First-principles data

LuAs₂O₄Cl in P4/mmm by r2SCAN meta-GGA → unit cell volume (Z = 1) 109.4 Å³
FeAlSi in Cmce by r2SCAN meta-GGA → unit cell volume 661.0 Å³, number of formula units Z 16, volume per atom 13.77 Å³
InPS₃ in Immm by DFT-LDA → unit cell volume 424.4 Å³, number of formula units Z 4
Ga5P4Bi in R3m by GFN1-xTB (tight binding) → unit cell volume (hexagonal axes) 753.7 Å³, number of formula units Z 3
CS2 in Pbcn by rVV10 → unit cell volume (Z = 4) 301.5 Å³, volume per atom 25.12 Å³
Mo5RuPtAl in Pmm2 by DFT (PBEsol) → unit cell volume (8 atoms) 118.8 Å³
MnZn₁₂ in Im3̄ by r2SCAN meta-GGA (remark: doubtful) → unit cell volume 386.3 Å³, number of formula units Z 2, volume per atom 14.86 Å³
bcc Nb by DFT (PBE) → unit cell volume 36.14 Å³, number of atoms in the cell 2
In₂Te₅ in I4/m by PET-OMat-S (machine-learned potential) → unit cell volume 516.4 Å³, number of formula units Z 2
ZrCo2Zn in Fm-3m by DFT-LDA → unit cell volume (Z = 4) 203.3 Å³, volume per atom 12.71 Å³
Co₂InCu in Cm by DFT (PBEsol) → unit cell volume 104.2 Å³, number of atoms in the cell 8
ZrPtP₂I₂ in Pm by PBE+D3(BJ) → unit cell volume (6 atoms) 139.9 Å³, volume per atom 23.31 Å³
Rb₂PdS₂ in Immm by r2SCAN meta-GGA → unit cell volume (10 atoms) 264.9 Å³, volume per atom 26.49 Å³
YNp₃Sb₄ in Pm3̄m by HSE06 hybrid DFT → unit cell volume 252.9 Å³, number of atoms in the cell 8, volume per atom 31.61 Å³
orthorhombic perovskite NaCoF₃ by HSE06 hybrid DFT → unit cell volume 238.0 Å³, number of formula units Z 4
Sn6S in P-31c by rev-vdW-DF2 → unit cell volume 368.8 Å³, number of formula units Z 2, volume per atom 26.34 Å³